DFT (r2SCAN) run on CrHf2Si2 [C2/m] finished: volume = 16.4 Å³/atom
DFT (r2SCAN) run on SnBa3O5 [I4/mcm] finished: shear modulus = 35.5 GPa, modulus of elasticity = 90.8 GPa, Poisson's ratio = 0.28, density = 6.10 g/cm^3, bulk modulus = 67.1 GPa, universal anisotropic index = 0.35
DFT (r2SCAN) run on PtSi3/a-HfSiO4 interface (remark: a learned potential made the glass; this method failed a lab check: effective work function on HfO₂) finished: effective work function (EWF) = 4.25 eV
r²SCAN+rVV10 run on AlSeI [Pca21] finished: hole effective mass along c = 1.7 m₀, mh* along a = 2.9 m₀, b-axis hole effective mass = 4.8 m₀